CaScCu2Ga2 (space group #164) by r2SCAN meta-GGA → elastic constant (C11) 182 GPa, elastic constant (C12) 52.7 GPa, elastic constant (C13) 24.2 GPa, elastic constant (C33) 107 GPa, elastic constant (C44) 32.0 GPa, elastic constant (C14) 3.6 GPa
HfW3N2 (space group #99), neutral tungsten vacancy defect (VW) (site 3 of 3), 24 atoms per supercell by r2SCAN meta-GGA → mean outward shift of the defect site's first shell of neighbours 0.110 Å, largest shift of a host atom 0.158 Å
HfRhSi2 (space group #63) by r2SCAN meta-GGA → resistivity times mean free path along worst axis 27.1 ×10⁻¹⁶ Ω m²
Ba5YSe6 (space group #12) by r2SCAN+rVV10 → bulk modulus 46 GPa
Pt2Si (space group #139), strained +3.6% in shear between [110] and [001] by optB88-vdW → density of states within about 0.2 eV of the Fermi level 0.246 states/eV per atom, mean Fermi velocity 10.84 10⁵ m/s, energy relative to the unstrained cell 2.947 meV/atom, shear stress 1.625 GPa
SrSc2F8 (space group #12), strontium self-interstitial (Sr_i), under the most favorable growth conditions for the defect by r2SCAN with HSE06 band edges (remark: further charges may be stable) → formation energy with Fermi level in mid gap 0.18 eV
rhombohedral perovskite KNbO3, electrons by HSE06 + SOC → highest power factor over relaxation time (300 K) 20 ×10¹⁰ W/(m K² s), highest power factor over relaxation time (600 K) 59 ×10¹⁰ W/(m K² s), highest power factor over relaxation time (900 K) 97 ×10¹⁰ W/(m K² s)
Na2Cr2PaS6 (space group C2/m) by r2SCAN meta-GGA → nearest neighbours (Cr–S) 2.46 Å, nearest neighbours (Pa–S) 2.66 Å, nearest neighbours (Na–S) 2.81 Å
YZr2Ge4 (space group #71) by r2SCAN meta-GGA → energy of formation -0.70 eV per atom
K3OI(100)/hexagonal GaN(11-20) by r2SCAN+rVV10 → work of separation 1.69 J/m², shortest distance across 1.91 Å, interface dipole -3.99 eV
Zr2TaC2 (space group #15), (131)-oriented surface by r2SCAN meta-GGA → surface energy 2.03 J/m²
Na5Hf2F13 (space group C2/m), electrons by r2SCAN + SOC → highest power factor over relaxation time (300 K) 7.2 ×10¹⁰ W/(m K² s), highest power factor over relaxation time (600 K) 13 ×10¹⁰ W/(m K² s), highest power factor over relaxation time (900 K) 16 ×10¹⁰ W/(m K² s)
WAgPtNi (space group #119), at the lattice parameters of WRhPtNi by r2SCAN meta-GGA → net moment 0.00 μB per atom
Ca2AuMg (space group #123) by r2SCAN meta-GGA → density of states within about 0.2 eV of the Fermi level 0.768 states/eV per atom, mean Fermi velocity 5.124 10⁵ m/s
Ba2UMg2As4 (space group #12) by r2SCAN+rVV10 → net moment 0.00 μB per atom
Cs2Li2HfSe4 (space group #21) by r2SCAN+rVV10 → electrons per atom (filled shells, Cs 5p) 6.0, band centre from the valence band top (filled shells, Cs 5p) -8.01 eV, electrons per atom (filled shells, Hf 5d) 2.9, electrons per atom (filled shells, Se 4p) 4.9, band centre from the valence band top (filled shells, Se 4p) -1.46 eV
SrCuGa3 (space group #63) by r2SCAN meta-GGA → shear modulus 37.2 GPa, Young's modulus 93.9 GPa, Poisson ratio 0.26, density 6.10 g/cm³, hydrostatic bulk modulus 65.6 GPa, universal anisotropy index 0.52
CoRu (space group #51) by r2SCAN meta-GGA → mean linear thermal expansion (1000 K) 11.3 ppm/K, mean linear thermal expansion (1300 K) 11.5 ppm/K
Ba4SrAu4 (space group C2/m) by r2SCAN meta-GGA → mean Bader charge (Ba) 1.08 e, mean Bader charge (Sr) 1.39 e, mean Bader charge (Au) -1.43 e
Ca2HfO4 (space group #55), nitrogen substitutional on oxygen (NO), 4g site at (0.23, 0.04, 0) by r2SCAN with HSE06 band edges → transition level below conduction band (+3/+2) 4.91 eV, transition level above valence band (+2/+1) 0.85 eV, transition level below conduction band (+2/+1) 4.61 eV, transition level above valence band (+1/0) 1.20 eV, transition level below conduction band (+1/0) 4.27 eV
La2CoCrO6 (space group #148) by r2SCAN+U and HSE06 → static permittivity 23.1
Al5N3As2 (space group I4/mmm) by DFT (PBEsol) → density of states within about 0.2 eV of the Fermi level 0.170 states/eV per atom
Ba6SSe3Te2 (space group C2/m) by PBE0 → theoretical band gap 3.17 eV
Ag(111) bonded to CuAl2-structured Ta2Si(112) by r2SCAN+rVV10 → work of separation 2.47 J/m², work of adhesion (at most twice the metal's surface energy) 2.47 J/m², contact angle 4 degrees, spacing 2.19 Å